Simulation summary

BiNbO5 (P2, monoclinic)
functional: r²SCAN+rVV10
unit-cell volume (70 atoms): 1020 Å³
volume per atom: 14.57 Å³

Ni7Si2P10 (C2/m, monoclinic)
functional: PBE
unit cell volume: 516.4 Å³
number of atoms in the cell: 38

MnIr4CuGe2 (P4/mmm, tetragonal)
functional: r2SCAN
remark: not the ground state
unit cell volume (8 atoms): 109.6 Å³
volume per atom: 13.70 Å³

CuS2C2O6H6 (P-1, triclinic)
functional: r²SCAN+D3(BJ)
volume of the conventional unit cell (17 atoms): 188.0 Å³
volume per atom: 11.06 Å³

NaTaF6 (Fm-3m, cubic)
functional: r²SCAN0
conventional cell volume (Z = 4): 576.6 Å³

SnSi3 (R-3m, rhombohedral)
functional: PBEsol
unit cell volume (hexagonal axes, 24 atoms): 559.8 Å³

CaPd6Cu6 (Immm, orthorhombic)
functional: r2SCAN
cell volume V: 370.2 Å³
number of formula units Z: 2

Nb3HfCN3 (I4mm, tetragonal)
functional: r2SCAN
unit cell volume: 177.7 Å³
number of formula units Z: 2
volume per atom: 11.11 Å³